Simulation summary

Crystal  Symmetry  Case  Functional  Remark  Result
PbTeO3  P41  interstitial Pb  HSE06 hybrid DFT  -  (-/2-) thermodynamic transition level above the valence band edge 3.43 eV; (-/2-) thermodynamic transition level below the conduction band edge 0.40 eV
wurtz-stannite AgCd₂GaS₄  -  Vac_Cd defect  r2SCAN with HSE06 band edges  further charges may be stable  zero-phonon line energy E_ZPL for capture of an electron by the defect with charge -1 1.18 eV; structural relaxation energy after a defect of charge -1 captures an electron 0.32 eV; avg. phonon energy (e⁻ capture at q = -1) 28 meV; lower-bound Huang-Rhys factor for capture of an electron by the defect with charge -1 11.2; classical electron capture barrier ΔE_b (initial charge -1) 0.59 eV; peak photon energy emitted if electron capture by the -1 charge state is radiative 0.87 eV
wurtzite ZnO  P6₃mc  -  r2SCAN+SOC  The undoped crystal's own electrons and holes change the coefficient by 10 μV/K or more up to 10¹⁸ per cm³ at 900 K, and the second set's often at heavier doping and lower temperature too. Those values hang on the gap, and on giving electrons and holes the same relaxation time. r2SCAN usually makes a gap too narrow. HSE06 gives these bands a gap of 2.52 eV  intrinsic S_aa(900 K) -532 μV/K; thermoelectric power of the undoped crystal parallel to the c axis at 900 K -569 μV/K
InNbB₂O₆  Pmn2₁  conduction electrons  r2SCAN+SOC  -  thermopower S with 1e+18 carriers/cm³ at 600 K -602 μV/K; thermopower S with 1e+19 carriers/cm³ at 600 K -406 μV/K; thermopower S with 1e+20 carriers/cm³ at 600 K -225 μV/K; thermopower S with 1e+21 carriers/cm³ at 600 K -114 μV/K
Bi12GeO20  I23  -  HSE06 hybrid DFT  -  electronic part of the relative permittivity (ε_el) 5.26
MgPdTeO6  P-31c  -  r2SCAN meta-GGA  -  average electron effective mass 3.10 m_e
AgAsS₂  C2/c  -  r2SCAN meta-GGA  -  single-crystal elastic constant C46 -1.5 GPa
Ce₂TiWN₆  P2₁/c  -  r2SCAN meta-GGA  -  volume 12.0 Å3/atom
ScV₄Al₈  I4/mmm  -  r2SCAN meta-GGA  -  magnitude of the V quadrupole coupling constant 6.89 MHz; highest nuclear quadrupole resonance frequency of vanadium 1.47 MHz
ZnMn₃(P₂O₇)₂  P2₁/c  -  r2SCAN+U  -  compression modulus 92 GPa
HfFe₂Al  Pm-3m  -  PET-OMat-S (machine-learned potential)  -  isotropic shear modulus μ (Hill approximation) 82.47 GPa; Young's modulus (Voigt–Reuss–Hill average) 209.8 GPa; highest Gamma-point phonon wavenumber of the calculated cell 324.1 cm-1; E − E(Fm-3m ordering) 40.80 meV per atom; ν_VRH 0.272; aggregate compressional wave velocity V_P 5.230 km/s
ordered TiS₀.₂₅Te₁.₇₅  P3m1  -  BEEF-vdW  -  volume 28.2 Å3/atom
ordered MgIn₀.₅Ga₄.₅  P4/mmm  -  r2SCAN meta-GGA  -  CIELAB lightness L* 96; a* (CIELAB colour) 0.00; b* coordinate in CIELAB colour space 0.00; CIELAB chroma C* 0.00
SrCaPt₃Zn  R3m  at 20 GPa  WC  -  volume 16.6 Å3/atom
Ta₆NbPt  Amm2  -  r2SCAN meta-GGA  -  CIELAB lightness L* 83; a* (CIELAB colour) 0.00; b* coordinate in CIELAB colour space 5; CIELAB chroma C* 5
Al3BAs4  Cm  -  r2SCAN meta-GGA  -  isotropic shear modulus μ (Hill approximation) 53.69 GPa; Young's modulus (Voigt–Reuss–Hill average) 132.9 GPa; ν_VRH 0.238; empirical Vickers hardness estimate 8.107 GPa; aggregate compressional wave velocity V_P 6.272 km/s; polycrystalline transverse sound velocity 3.678 km/s
K2MnCl6  Fm-3m  -  r2SCAN+U  -  highest phonon frequency ω_max 373 cm-1; highest LO phonon frequency at Γ 366 cm-1; mean phonon frequency 153 cm-1; Debye temperature θ_D from the average phonon frequency 294 K; width of the largest phonon bandgap 41 cm-1; zero-point energy 28.5 meV per atom
TiCr₅  C2/m  -2.4% equibiaxial strain in (010)  r2SCAN meta-GGA  -  a-axis lattice constant 8.473 Å; lattice parameter b 4.173 Å; c-axis length 4.865 Å; mass density 7.252 g/cc; mean nearest-neighbour distance 2.423 Å; minimum first-shell coordination distance d_min of Ti 2.432 Å
La3Ga2Ge3  Cmcm  -  r2SCAN meta-GGA  -  resistivity × MFP, worst axis 37.0 ×10⁻¹⁶ Ω m²
Sc3ZrH4S2  P3m1  -  DFT (PBEsol)  -  mass density 4.03 g/cc; electronic DOS g(E_F) 0.31 per eV per atom
InAl₂P₂Sb  P3m1  -  PET-OMAD-S (machine-learned potential)  -  lowest zone-centre optic mode frequency (negative when imaginary) 58.40 cm-1
AlF₃  P4/nmm  Fᵢ defect  HSE06 hybrid DFT  -  (+/0) thermodynamic transition level above the valence band edge 1.14 eV; (+/0) thermodynamic transition level below the conduction band edge 8.88 eV; (0/-) thermodynamic transition level above the valence band edge 3.62 eV; (0/-) thermodynamic transition level below the conduction band edge 6.41 eV
Pt₂Co₃Cu₃  R-3m  (1,1) superlattice  DFT (PBEsol)  -  magnetic moment 0.73 Bohr magnetons per atom
ScMg₁₆Al₁₂  I-43m  -  r2SCAN meta-GGA  -  scandium electric field gradient (V_zz) 0.00 ×10²¹ V/m²; aluminum electric field gradient (V_zz) -0.82 ×10²¹ V/m²; (V_xx − V_yy)/V_zz at the Al site 0.03; magnitude of the Al quadrupole coupling constant 2.90 MHz; highest nuclear quadrupole resonance frequency of aluminum 0.870 MHz
CaPdP  Amm2  -  PBEsol+DMFT  -  maximum long-time d-shell magnetic moment in the paramagnetic phase 0.039 μ_B; largest instantaneous d-shell magnetic moment 0.681 μ_B; quasi-particle mass in units of the bare band mass 1.015
Pb₄GdSb₃O₁₃  R3m  Mössbauer hyperfine parameters of 121Sb  r2SCAN meta-GGA  -  Sb Mössbauer isomer shift with respect to InSb 8.24 mm/s; quadrupolar coupling constant at the Sb nucleus 5.42 mm/s; antimony electric field gradient (V_zz) -12.4 ×10²¹ V/m²; (V_xx − V_yy)/V_zz at the Sb site 0.04
Ag₂CdSnSe₂S₂  Fmm2  -  r2SCAN+SOC  The undoped crystal's own electrons and holes change the coefficient by 10 μV/K or more up to 10¹⁹ per cm³ at 600 K and up to 10²⁰ at 900 K, and the second set's often at heavier doping and lower temperature too. Those values, of which some even have their sign reversed, hang on the gap, and on giving electrons and holes the same relaxation time. r2SCAN usually makes a gap too narrow. HSE06 gives these bands a gap of 0.91 eV  σ/τ (undoped, 300 K) 0.0021 ×10¹⁸ per Ω m s; σ/τ (undoped, 600 K) 0.16 ×10¹⁸ per Ω m s; σ/τ (undoped, 900 K) 0.81 ×10¹⁸ per Ω m s
CsGdMnTe3  Cmcm  -  r2SCAN+rVV10  -  m_h* (∥ a) 0.48 m_e; hole effective mass along [010] 2.4 m_e; hole effective mass along the c axis 3.2 m_e
Ba₃Dy₂P₄S₁₆  Pbcn  -  DFT (PBE)  -  formation energy -1.19 eV per atom
AlBS3  Cmc21  -  r2SCAN+rVV10  -  m_h* (∥ a) 0.42 m_e; hole effective mass along the c axis 5.0 m_e; hole effective mass along [010] 32 m_e
C₂₀H₁₀La₂O₁₈  P-1  -  r2SCAN+rVV10 shifted to the HSE06 gap  -  absorption threshold for vertical transitions at α = 1 μm⁻¹ 3.82 eV; calculated absorption onset relative to the band gap 0.00 eV; absorption threshold for vertical transitions at α = 10 μm⁻¹ 3.88 eV; direct optical absorption coefficient α at λ = 589 nm 0.00 per μm; ideal PCE at 0.5 μm absorber thickness (direct transitions only) 0.2 %
V4AuGeN2  P-6m2  -  r2SCAN meta-GGA  -  minimum vanadium–nitrogen bond distance d_min 2.00 Å; minimum vanadium–germanium bond distance d_min 2.65 Å; minimum vanadium–gold bond distance d_min 2.81 Å